Q: What does GGA-PBE give for orthorhombic NaBaVS4 (Ama2)?
A: The unit cell volume (Z = 4) is 770.6 Å³.

Q: What does GGA-PBEsol give for tetragonal Cd4SnSe5 (I4/mmm)?
A: The unit cell volume is 462.3 Å³, the number of formula units Z is 2 and the volume per atom is 23.12 Å³.

Task: estimate the SevenNet-l3i5 (machine-learned potential) result for NaInRe2O8 (I-4).
Answer: unit cell volume 402.3 Å³ and number of atoms in the cell 24

Task: estimate the GGA-PBEsol result for hexagonal MgLaCu2 (P6_3/mmc).
Answer: unit cell volume (8 atoms) 159.7 Å³

Task: estimate the r2SCAN meta-GGA result for monoclinic Ir3Pd5 (C2/c).
Answer: unit cell volume (Z = 4) 470.7 Å³

Task: estimate the r2SCAN meta-GGA result for orthorhombic La2PtAu (Pmc2_1).
Answer: unit cell volume (Z = 2) 211.2 Å³

Task: estimate the MACE-MPA-0 (machine-learned potential) result for orthorhombic TaNbAu (Ima2).
Answer: unit cell volume (Z = 4) 220.3 Å³ and volume per atom 18.35 Å³

Q: What does PET-MAD-S 1.6 (machine-learned potential) give for monoclinic LiAg3Cl4 (C2/m)?
A: The unit cell volume (16 atoms) is 326.9 Å³.